Simulation summary

formula; symmetry; method; result
CdP4; P2_1/c, #14; revPBE+D3; "conventional cell volume 195.0 Å³; number of atoms in the cell 10"
Ti3PdZn2; P4/mmm, #123; r2SCAN+rVV10; "volume of the conventional unit cell 91.56 Å³; number of formula units Z 1; volume per atom 15.26 Å³"
CsCl-type MnRh; -; DFT-r2SCAN; "unit cell volume (Z = 1) 27.64 Å³; volume per atom 13.82 Å³"
NbMo3; P4/mmm, #123; DFT-r2SCAN; "unit cell volume 64.80 Å³; number of formula units Z 1"
LaCo2B2; I4/mmm, #139; DFT (LDA); "cell volume V (10 atoms) 125.4 Å³; volume per atom 12.54 Å³"
RuPb8; P-62m, #189; DFT-PBEsol; conventional cell volume (9 atoms) 247.5 Å³
AgTe3; R3m; DFT-PBEsol; cell volume (hexagonal axes, Z = 3) 321.5 Å³
BiCl3; Pm-3m, #221; DFT (LDA); cell volume V (Z = 1) 154.2 Å³
In5GaP6; C222, #21; r2SCAN+D3(BJ); "volume of the unit cell 586.4 Å³; number of formula units Z 2; volume per atom 24.43 Å³"
NaCuRhF6; P42nm; r2SCAN+U; "volume of the unit cell (18 atoms) 218.3 Å³; volume per atom 12.13 Å³"
La3V4O12; P4_2/mmc, #131; DFT-r2SCAN; unit cell volume (38 atoms) 452.6 Å³
LuIr2Ge; I4_1/amd, #141; DFT-PBE; "unit cell volume 595.2 Å³; number of formula units Z 8"
wurtzite InP; P6_3mc, #186; DFT (LDA); unit cell volume (Z = 2) 98.45 Å³
Cu2InBSe4; I-4, #82; DFT-r2SCAN; "unit cell volume 329.4 Å³; number of formula units Z 2; volume per atom 20.59 Å³"
CrB-type NbB; -; DFT-PBEsol; "unit cell volume (Z = 4) 89.77 Å³; volume per atom 11.22 Å³"
K2CoMnS4; Fddd; DFT-r2SCAN; "unit cell volume (Z = 8) 1565 Å³; volume per atom 24.46 Å³"
LiGa3SnP4; P3m1; r2SCAN+rVV10; "unit-cell volume 188.4 Å³; number of atoms in the cell 9"
K2HfPoO6; Fm-3m, #225; DFT-r2SCAN; "unit cell volume 550.1 Å³; number of atoms in the cell 40"
Mn2NbSn; Fm-3m, #225; r2SCAN+rVV10; unit cell volume (16 atoms) 261.9 Å³
Sn2GeSi; Pmm2; GFN1-xTB (tight binding); "conventional cell volume (4 atoms) 110.5 Å³; volume per atom 27.63 Å³"
Fe3NS2; Cmc2_1, #36; DFT-r2SCAN; "unit cell volume (Z = 4) 379.2 Å³; volume per atom 15.80 Å³"
Eu2MgF6; P-3; DFT-r2SCAN; volume of the conventional unit cell (Z = 1) 116.1 Å³
Sr2SnTiO6; Pmm2; SevenNet-l3i5 (machine-learned potential); conventional cell volume (10 atoms) 131.6 Å³
Ca5NbO6; C2/m, #12; DFT-HSE06; "unit-cell volume 314.8 Å³; number of formula units Z 2"
ReNi2Pd2Cu3; P4mm; PET-OMat-S (machine-learned potential); "volume of the conventional unit cell (Z = 1) 102.8 Å³; volume per atom 12.85 Å³"
In4GaAs4Sb; R3m, #160; DFT-r2SCAN; volume of the unit cell (hexagonal axes, 30 atoms) 859.6 Å³
InPS4; I-4, #82; AM05; "unit cell volume 302.3 Å³; number of formula units Z 2"
chrysene (C18H12); -; PET-OMAD-S+D3(BJ) (machine-learned potential); "unit cell volume (120 atoms) 1068 Å³; volume per atom 8.897 Å³"
NiIr2Si2; C2/m, #12; HISS; "volume of the unit cell 130.8 Å³; number of formula units Z 2"
AuInSe2; P3m1, #156; DFT-PBEsol; "volume of the unit cell 109.8 Å³; number of formula units Z 1"
Ca2Ni21B6; Fm-3m, #225; DFT-PBE; "unit cell volume 1205 Å³; number of formula units Z 4"
BaInP; I41md; DFT-PBEsol; "cell volume V 349.6 Å³; number of atoms in the cell 12"